Simulation summary

Calculations on β-tungsten oxide (W10O29) with r²SCAN+U yield a net magnetization of 0.01 Bohr magnetons per atom.
With r²SCAN+U+rVV10, we obtain for Rb2LiCrI6 in C2/m a net magnetization of 0.00 Bohr magnetons per atom.
With hybrid DFT (HSE06), we obtain for Mn9Zn3O16 in P-4m2, tetragonal (remark: the magnetic order is undecided) a net magnetization of 0.18 Bohr magnetons per atom.
Calculations on GaIrRuV in F-43m, cubic with DFT (r2SCAN) yield a net magnetization of 0.25 Bohr magnetons per atom.
Calculations on LaTeS in P4/nmm, tetragonal with DFT (r2SCAN) yield a net magnetization of 0.00 Bohr magnetons per atom.
With DFT (PBEsol), we obtain for CuAg2SiO4 in I-4, tetragonal a net magnetization of 0.12 Bohr magnetons per atom.
Calculations on BaCuCO3F2 in P63/m, hexagonal with DFT (r2SCAN) yield a net magnetization of 0.12 Bohr magnetons per atom.
With DFT (r2SCAN), we obtain for ReGdB4 in Pbam, orthorhombic a net magnetization of 0.00 Bohr magnetons per atom.
Calculations on La4ScZn5 in P4/mmm with DFT (r2SCAN) yield a net magnetization of 0.07 Bohr magnetons per atom.
Calculations on AuPt2Rh in P4/mmm, tetragonal with DFT (r2SCAN) yield a net magnetization of 0.48 Bohr magnetons per atom.
With DFT (r2SCAN), we obtain for CrMo2B2 in P4/mbm, tetragonal a net magnetization of 0.00 Bohr magnetons per atom.
With DFT (r2SCAN), we obtain for In3CoLu8 in P63mc, hexagonal a net magnetization of 0.00 Bohr magnetons per atom.
With DFT (r2SCAN), we obtain for AlGa4Cu3V12N4 in P1, triclinic a net magnetization of 0.00 Bohr magnetons per atom.
Calculations on Os4YCa in P63mc, hexagonal with DFT (PBEsol) yield a net magnetization of 0.00 Bohr magnetons per atom.
Calculations on CrV2S4Se2 in P3m1, trigonal (+2.25% equibiaxial strain in (0001)) with hybrid DFT (HSE06) (remark: doubtful: the cells may be in different spin or electronic states, so their differences needn't come from the stated change) yield a net magnetization of 0.22 Bohr magnetons per atom.
Calculations on FeVSb in P63/mmc, hexagonal (uniaxially strained by +1.5% along [1-100]) with optB86b-vdW (remark: doubtful) yield a net magnetization of 0.12 Bohr magnetons per atom.
Calculations on Cs2BaNp2O7 in I4/mmm with r²SCAN+U yield a net magnetization of 0.00 Bohr magnetons per atom.
Calculations on VScAsSe2 in P2/c, monoclinic with r²SCAN+rVV10 yield a net magnetization of 0.00 Bohr magnetons per atom.
With DFT (PBEsol), we obtain for VAg5 in P2/m (at 3 GPa) a net magnetization of 0.00 Bohr magnetons per atom.
Calculations on Nb4CN4 in I4/m with DFT (r2SCAN) yield a net magnetization of 0.00 Bohr magnetons per atom.
Calculations on VBiTlI6 in P312, trigonal with r²SCAN+U+rVV10 yield a net magnetization of 0.00 Bohr magnetons per atom.
Calculations on Sr6YFeB6O18 in R-3, rhombohedral with r²SCAN+U yield a net magnetization of 0.16 Bohr magnetons per atom.
Calculations on SnFe7N2 in P4/mmm, tetragonal with DFT (r2SCAN) yield a net magnetization of 1.79 Bohr magnetons per atom.
Calculations on PtRh3 in I4/mmm, tetragonal with DFT (r2SCAN) yield a net magnetization of 0.00 Bohr magnetons per atom.